First-principles data

Task: estimate the r2SCAN result for Ce2OSe2 (space group Ibam).
Answer: m(Ce) 0.93 Bohr magnetons and m(O) -0.03 Bohr magnetons